EuRu2C2 [Fddd] by r²SCAN → unit cell volume (40 atoms) 551.6 Å³
orthorhombic K2ZrO3 [Pnma] by HSE06+D3 → unit cell volume (Z = 4) 409.2 Å³
orthorhombic Bi2CoO2F4 [Cmce] by r²SCAN+rVV10 → unit cell volume (36 atoms) 474.1 Å³
orthorhombic Ca6Zn5Si [Cmmm] by r²SCAN → unit cell volume (Z = 2) 577.4 Å³, volume per atom 24.06 Å³